We ran r2SCAN on tetragonal Ca4AsNSe (I4mm) (temperature: 300 K) and found that its cubic-to-harmonic force ratio in percent at classical thermal displacements is 16, its percentage share of four-phonon interactions in the scattering of heat-conducting phonons is 17 and its percentage contribution of tunneling to thermal conductivity is 11. We ran r2SCAN on GdAlO3 (R-3c) (at 300 K) and found that its cubic-to-harmonic force ratio in percent at classical thermal displacements is 12, its percentage share of four-phonon interactions in the scattering of heat-conducting phonons is 19 and its percentage contribution of tunneling to thermal conductivity is 8. When tetragonal CeTeCl (P4/nmm) (temperature: 600 K) is calculated with r2SCAN+rVV10, the cubic-to-harmonic force ratio in percent at classical thermal displacements is 22, the percentage share of four-phonon interactions in the scattering of heat-conducting phonons is 15 and the percentage contribution of tunneling to thermal conductivity is 7. When tetragonal YBiOS2 (P4/nmm) (temperature: 600 K) is calculated with r2SCAN+rVV10, the cubic-to-harmonic force ratio in percent at classical thermal displacements is 25, the percentage share of four-phonon interactions in the scattering of heat-conducting phonons is 12 and the percentage contribution of tunneling to thermal conductivity is 13.